formula, symmetry, case, functional, remark, result
FeNi2Pt, I4/mmm, -, r2SCAN, -, volume magnetization μ_0M 1.21 T; spin polarization ratio at the Fermi level -66 %
Pd-Ag compound Pd5Ag2, C2/c, "(001) surface plane, d_slab = 7.1 Å", PET-OMat-S (machine-learned potential), -, specific surface energy 1.41 J/m^2
Y6C3Cl5, C2/m, -, r2SCAN, -, ratio of absorption cross-section to particle volume for a small sphere suspended in water at wavelengths of 400 to 700 nm 11 μm²/μm³; ratio of absorption cross-section to particle volume for a small sphere suspended in water at wavelengths of 700 to 1350 nm 6.5 μm²/μm³
luzonite Cu3AsS4, -, "As on the Cu site (AsCu), lattice site 2a (0 0 0), growth environment most favourable for its incorporation", r2SCAN with HSE06 band edges, further charges may be stable, "defect formation energy ΔH_D,q (q = 0, E_F = E_V) 2.30 eV"
silver mercury iodide AgHg2I5, P1, -, r2SCAN+rVV10, -, Ag 4d orbital occupancy per atom 9.9; mean energy of the filled silver 4d states measured from the valence band edge -2.63 eV; Hg 5d orbital occupancy per atom 10; mean energy of the filled mercury 5d states measured from the valence band edge -6.31 eV; I 5p orbital occupancy per atom 5.4; mean energy of the filled iodine 5p states measured from the valence band edge -1.66 eV
"AlSb (100) with a GaSb (100) overlayer, lattice match 2", -, -, r2SCAN+rVV10, -, smallest atom-to-atom distance between the two slabs 2.65 Å
scheelite-type HfGeO4, -, n-type carriers, r2SCAN+SOC, -, maximum power factor divided by relaxation time at 300 K 19 ×10¹⁰ W/(m K² s); maximum power factor divided by relaxation time at 600 K 45 ×10¹⁰ W/(m K² s); maximum power factor divided by relaxation time at 900 K 63 ×10¹⁰ W/(m K² s)
Ti-Cu compound TiCu9, C2/m, -, r2SCAN, -, NN Cu–Cu separation 2.52 Å; Ti–Cu nearest-neighbor distance 2.56 Å
Zr5Ge2Sb, I4/mcm, -, r2SCAN, -, Sb NQCC (absolute value) 81.7 MHz; Sb NQR frequency ν_NQR (highest line) 24.5 MHz
rubidium neptunium plutonium telluride Rb4NpPu3Te8, R-3m, -, r2SCAN+rVV10, -, effective mass of electrons in the (001) plane 13 m_0; electron effective mass along the c axis 39 m_0
Ca-Pd-Au compound Ca6PdAu5, Cmmm, -, r2SCAN, -, partial DOS of Ca 3d states at E_F per eV and Ca atom 0.65; partial DOS of Pd 4d states at E_F per eV and Pd atom 0.10; partial DOS of Au 5d states at E_F per eV and Au atom 0.043
Mo3B2, P4/mbm, -, r2SCAN, -, stiffness matrix element C11 574 GPa; stiffness matrix element C12 177 GPa; stiffness matrix element C13 201 GPa; stiffness matrix element C33 532 GPa; stiffness matrix element C44 198 GPa; stiffness matrix element C66 158 GPa